DFT results

Li₂NaSb (space group Fm-3m) | DFT-PBEsol | volume of the unit cell (Z = 4) 310.9 Å³ | volume per atom 19.43 Å³
HfNb4CN4 (space group R3m) | MACE-MPA-0 (machine-learned potential) | volume of the unit cell (hexagonal axes) 337.6 Å³ | number of atoms in the cell 30 | volume per atom 11.25 Å³